Simulation summary

Al3GaAs2P2 (C2), substitutional Si impurity at the P site / the study of a defect (r²SCAN, along one configuration coordinate) / room-temperature spectral width of the acceptor emission 0.18 eV